Calculated properties

Calculations on Cu₂PdZn₈ (space group Imm2) with r2SCAN yield a ρ × λ (worst axis) of 15.6 ×10⁻¹⁶ Ω m².
Calculations on Ag₂HgSe₄Si (space group I4̄2m) with HSE06 yield a calculated E_g of 0.89 eV.